Compound & Symmetry & Method & Result \\
\hline
Br8 K1 Pb2 U1 & P2/m & r2SCAN+U & unit cell volume (12 atoms) 459.2 Å³ \\
Ba3Sb2O & Pbam & r2SCAN+rVV10 & unit cell volume (24 atoms) 803.5 Å³; volume per atom 33.48 Å³ \\
Ba2 Ir1 Pa1 S6 & Fm$\bar{3}$m & r2SCAN meta-GGA & unit cell volume 965.2 Å³; number of formula units Z 4 \\
Co1 Ga1 Mg1 O4 & P4$_1$22 & r2SCAN+U & unit cell volume 269.6 Å³; number of formula units Z 4; volume per atom 9.630 Å³ \\
Ca1 Co1 F6 Mg1 & P$\bar{3}$1c & r2SCAN+U & unit cell volume 230.0 Å³; number of formula units Z 2; volume per atom 12.78 Å³ \\
B4 Co1 Cr6 Fe1 & Amm2 & DFT (PBEsol) & unit cell volume 213.0 Å³; number of atoms in the cell 24; volume per atom 8.876 Å³ \\
SnO & F-43m & rev-vdW-DF2 & unit cell volume 161.2 Å³; number of atoms in the cell 8 \\
Au3 Pd4 & Immm & r2SCAN meta-GGA & unit cell volume 223.9 Å³; number of atoms in the cell 14 \\
As2 Ba2 Mg1 O8 & P2$_1$/c & r2SCAN meta-GGA & unit cell volume (Z = 4) 821.6 Å³ \\
NiAs-type TiTe & - & DFT-LDA & unit cell volume 80.99 Å³; number of atoms in the cell 4; volume per atom 20.25 Å³ \\
In2 Ni1 Sc2 Sn4 & Cmmm & r2SCAN+rVV10 & unit cell volume (Z = 2) 393.5 Å³; volume per atom 21.86 Å³ \\
As2 Cd4 Se1 & P$\bar{6}$m2 & MACE-MPA-0 (machine-learned potential) & unit cell volume (7 atoms) 217.5 Å³ \\